Simulation summary

Calculations on YScMgCo [P4mm] with r2SCAN yield an unscreened Drude plasma energy of 3.33 eV, a lowest bare plasma energy over all polarisations of 2.42 eV, a lowest plasmon energy ħω_pl of 12.38 eV, a solar absorptivity of the opaque material of 45 %, a T_vis of a 10 nm film of 26 % and a hyperbolic window width of 0.00 eV.